DFT results

compound  symmetry  theory  volume of the conventional unit cell [Å³]  number of atoms in the cell
cubic Co₂Si  Fm3̄m  r²SCAN-L  144.1  12